trigonal Pb2V6O [P-3m1, no. 164], cell parameters taken from Ti6Pb2O; PBEsol+DMFT; γel 28.863 mJ/(mol K²)
cubic AgCo2S4 [Fd-3m, no. 227]; PBEsol+DMFT; γel 11.711 mJ/(mol K²)
triclinic TiW2Ta2 [P-1, no. 2]; PBEsol+DMFT; γel 13.175 mJ/(mol K²)
cubic GaCoRuTa [F-43m, no. 216], (111) biaxial strain, ε = -1%; PBEsol+DMFT; γel 17.332 mJ/(mol K²)
cubic InPd2Gd [Fm-3m, no. 225]; PBEsol+DMFT; γel 5.796 mJ/(mol K²)
tetragonal Mn8Ge [I4/mmm, no. 139]; PBEsol+DMFT; γel 53.478 mJ/(mol K²)
tetragonal IrRuLaB2 [I-4m2, no. 119]; PBEsol+DMFT; γel 2.595 mJ/(mol K²)
tetragonal ZnCr2 [I4/mmm, no. 139]; PBEsol+DMFT (remark: not the ground state); γel 6.135 mJ/(mol K²)
trigonal Nb3TiC2 [P3m1, no. 156]; PBEsol+DMFT; γel 11.664 mJ/(mol K²)
orthorhombic Mn3B4 [Immm, no. 71], (010) biaxial strain, ε = -1%; PBEsol+DMFT; γel 58.177 mJ/(mol K²)
gamma′-Co3Ti; PBEsol+DMFT; γel 25.132 mJ/(mol K²)
orthorhombic CuAgNiCo [Pmm2, no. 25], +1% [001] uniaxial strain, lateral dimensions fixed; PBEsol+DMFT; γel 103.20 mJ/(mol K²)
orthorhombic Ta2TiGe2Si4 [C222, no. 21]; PBEsol+DMFT; γel 5.373 mJ/(mol K²)
HfNbSn [I4/mmm]; PBEsol+DMFT; γel 4.119 mJ/(mol K²)
tetragonal Al3CuNiPt [P4mm, no. 99]; PBEsol+DMFT; γel 4.206 mJ/(mol K²)
tetragonal NbTa2TiC4 [P4mm, no. 99], (110) surface, slab thickness = 4.4 Å; PBEsol+DMFT; γel 7.808 mJ/(mol K²)